compound & symmetry & theory & highest spin moment of any atom [μB] \\
\hline
SrFeAlSe$_{4}$ & No. 125 & M06-SX & 3.942 \\